Hg$_{4}$Zn$_{4}$Se$_{7}$Te (P3m1) by r2SCAN => ρ 6.764 g/cm³, average nearest-neighbor distance ⟨d$_{NN}$⟩ 2.542 Å, a-axis length 4.199 Å, c 28.04 Å, mean distance d$_{avg}$ of the 4 nearest atoms from the Hg site 2.682 Å
Nb$_{2}$CuGa (P4/mmm) by r2SCAN => L* (CIELAB colour) 77, a* value 2, b* coordinate in CIELAB colour space -3, metric chroma C*$_{ab}$ 3
PtPdS4 (P21/c) by r2SCAN+rVV10 => lowest optical phonon frequency at Γ (imaginary shown as negative) 12.28 cm⁻¹
SnNbSe2 (P63/mmc) by r2SCAN => per-atom electron population of the occupied Sn(5s) states 1.7, barycentre of the filled part of the Sn 5s band referenced to the Fermi energy -6.53 eV, per-atom electron population of the occupied Sn(5p) states 2.1, barycentre of the filled part of the Sn 5p band referenced to the Fermi energy -3.10 eV, per-atom electron population of the occupied Nb(4d) states 4.3, barycentre of the filled part of the Nb 4d band referenced to the Fermi energy -2.66 eV
TlAgFe$_{2}$Cl$_{8}$ (R$\bar{3}$) by r2SCAN+U+rVV10 => E$_{hull}$ 8 meV/atom, ρ 3.84 g/cm³, SOC-corrected formation energy -0.989 eV atom⁻¹
Cs$_{3}$Ag$_{2}$CaBr$_{9}$ (P$\bar{3}$m1) by r2SCAN+rVV10 => volume-specific absorption cross-section σ$_{abs}$/V of a small sphere in H₂O (400–700 nm) 7.6 μm²/μm³, volume-specific absorption cross-section σ$_{abs}$/V of a small sphere in H₂O (700–1350 nm) 20 μm²/μm³
FeHfSbO$_{6}$(100) surface (P4$_{2}$nm), 3 O termination above FeHfSb, from the bulk band edges by HSE06 => valence band maximum below the vacuum level 9.0 eV
Ba$_{2}$Fe$_{2}$As$_{2}$N (C2/m) by r2SCAN => electric field gradient V$_{zz}$ at As -2.04 ×10²¹ V/m², EFG asymmetry parameter η at the As site 0.89, absolute value of the nuclear quadrupole coupling constant of arsenic 15.3 MHz, highest As NQR frequency 8.61 MHz, electric field gradient V$_{zz}$ at N -1.46 ×10²¹ V/m², EFG asymmetry parameter η at the N site 0.07